[DFT-PBEsol] NiRb4O4 (C2/m): volume of the conventional unit cell = 351.3 Å³, number of atoms in the cell = 18, volume per atom = 19.52 Å³
[HSEsol] Ga6Sr (P4/mmm): volume of the conventional unit cell (Z = 1) = 142.6 Å³, volume per atom = 20.37 Å³